Simulation summary

tetragonal Bi2IO4Y [P4/mmm, tetragonal] was studied in PET-OMat-S (machine-learned potential), where its cell volume equals 151.3 Å³ and its number of atoms in the cell equals 8.